Computed values

Within TASK, GaOF [P4₁2₁2, #92] is found to have a calculated bandgap energy of 5.2 eV.

Within HSE12s, the (100) surface of GaI2 [C2] (8.2 Å film) is found to have a calculated bandgap energy of 3.5 eV.